Calculated properties

compound; space group; case; method; remark; result
YPt2Cu; P4/mmm; -; r²SCAN; -; "colour CIELAB (L*) 81; colour CIELAB (a*) 2; colour CIELAB (b*) -1; colour CIELAB (C*) 3"
Pt3Al; Pm-3m; +0.8% biaxial strain in the (110) plane; MEAM (force field); without LO-TO splitting; top optical phonon 362 cm⁻¹
Zr4VCN4; Cm; -; r²SCAN; -; density of states within about 0.4 eV of the Fermi level 0.388 states/eV per atom
RbMgHgBr5; C2/c; -; r²SCAN+rVV10; -; "field gradient Vzz (Rb) 3.18 ×10²¹ V/m²; field gradient's asymmetry (Rb) 0.76; quadrupole coupling size (Rb) 10.3 MHz; highest NQR line (Rb) 5.60 MHz; field gradient Vzz (Mg) -0.98 ×10²¹ V/m²; field gradient's asymmetry (Mg) 0.97"
BN; F-43m; S on N's site next to a vacancy of B; r²SCAN; -; "binding energy (positive if they attract) (S_N(+1) + v_B(0) → S_N–v_B(+1)) 2.49 eV; binding energy (positive if they attract) (S_N(+1) + v_B(-2) → S_N–v_B(-1)) 4.17 eV"
ordered Cd0.2Zn0.8Te0.8Se0.2; Imm2; Li at the Cd position (LiCd); r²SCAN+rVV10 with HSE06 band edges; -; "transition level above valence band (0/-1) 0.04 eV; transition level below conduction band (0/-1) 1.98 eV"
Cu2NiSn; P4/mmm; -; r²SCAN; -; "electrons per atom (filled shells, Sn 5p) 3.2; band centre from the Fermi level (filled shells, Sn 5p) -4.37 eV"
ordered PbZr0.75Ti0.25O3; Pm; -; r²SCAN; signs depend on the cell's orientation; "second-harmonic coefficient (d12) 6.37 pm/V; second-harmonic coefficient (d33) -5.30 pm/V; second-harmonic coefficient (d13) 4.25 pm/V; second-harmonic coefficient (d31) -1.67 pm/V; second-harmonic coefficient (d32) 0.98 pm/V; second-harmonic coefficient (d11) 0.56 pm/V"
ZrNi3Ge2Si2; Pm; +5.4% shear strain between [010] and [100]; r²SCAN; -; "density of states within about 0.2 eV of the Fermi level 0.365 states/eV per atom; energy relative to the unstrained cell 7.792 meV/atom; shear stress 3.210 GPa"
Ca2NdBiO6; R3; -; r²SCAN; -; distance to the next valence band 0.01 eV
Mo2NbSe2Te4; P3m1; -; SCAN+rVV10; -; density of states within about 0.2 eV of the Fermi level 0.522 states/eV per atom
Ti6Cr2C3N5; P1; O at the N position (ON) (site 4 of 5), substitution level 1/10; HSE06; -; "density of states within about 0.4 eV of the Fermi level 0.187 states/eV per atom; spin polarisation near the Fermi level -35.40 %; net spin moment of the cell 8.094 μB; largest spin moment on one atom 2.323 μB"
ordered GeSe0.75S0.25; P-1; conduction electrons; HSE06+SOC; -; "Seebeck coefficient at 300 K (doping 1e+18 per cm³) -535 μV/K; Seebeck coefficient at 300 K (doping 1e+19 per cm³) -342 μV/K; Seebeck coefficient at 300 K (doping 1e+20 per cm³) -174 μV/K; Seebeck coefficient at 300 K (doping 1e+21 per cm³) -43 μV/K"
YTiSi; P4/nmm; -; r²SCAN; -; bulk modulus 93 GPa
MnSn(PO4)2; P21/m; -; r²SCAN+U; -; "mean phonon frequency (Mn) 192 cm-1; mean phonon frequency (Sn) 203 cm-1; mean phonon frequency (P) 638 cm-1; mean phonon frequency (O) 515 cm-1"
Mn2MoAl; Fm-3m; -; r²SCAN; -; "mean Bader charge (Mn) -0.09 e; mean Bader charge (Mo) -0.35 e; mean Bader charge (Al) 0.53 e"